{"formula": "Rb2KTl3Cl6", "sg": "C2/m", "xc": "r²SCAN+rVV10", "n-type DOS effective mass [m0]": 0.50, "conduction-band effective DOS at 300 K [cm^-3]": 8.8e+18, "splitting between the lowest and second-lowest conduction bands [eV]": 0.47, "hole mass [m0]": 6.4, "density of states effective mass of holes [m0]": 12, "N_v at 300 K [cm^-3]": 9.9e+20}
{"formula": "CaBaPI", "sg": "R3m, no. 160", "xc": "r²SCAN+rVV10", "n-type DOS effective mass [m0]": 1.2, "conduction-band effective DOS at 300 K [cm^-3]": 3.2e+19, "splitting between the lowest and second-lowest conduction bands [eV]": 1.79, "hole mass [m0]": 3.9, "density of states effective mass of holes [m0]": 6.9, "N_v at 300 K [cm^-3]": 4.5e+20}